Calculated properties

formula	space group	theory	result
Al3InAu2Ca2	Cm	DFT (r2SCAN)	interband ε_2 at 0.5 eV 35; interband ε_2 at 0.75 eV 29; interband ε_2 at 1 eV 19; interband ε_2 at 1.25 eV 18; interband ε_2 at 1.5 eV 19; interband ε_2 at 2 eV 22
Al(110)/1L-WSe2 junction	-	r2SCAN+rVV10	energy per unit area to separate the interface into unrelaxed slabs 0.443 J m-2; sheet-to-surface distance 2.87 Å; work function Φ of the contact 4.06 eV
CdPdNpO6	P-31c	DFT (r2SCAN)	magnetic moment 0.00 Bohr magnetons per atom
LiVO4C	P21/c	r2SCAN+U	convex hull distance ΔE_hull 41 meV/atom; ρ_calc 3.33 g cm⁻³